According to r2SCAN+U, MgV4O4(PO4)4 (P-1) has a N$_{v}$ at 300 K of 1.1e+21 cm^-3, a ΔE to next VB (same spin) of 0.04 eV and a splitting between the highest spin-up and highest spin-down valence states of 0.81 eV.

According to r2SCAN+U, Co$_{6}$OF$_{11}$ (Amm2, orthorhombic) has a N$_{v}$ at 300 K of 4.5e+20 cm^-3, a ΔE to next VB (same spin) of 0.17 eV and a splitting between the highest spin-up and highest spin-down valence states of 0.26 eV.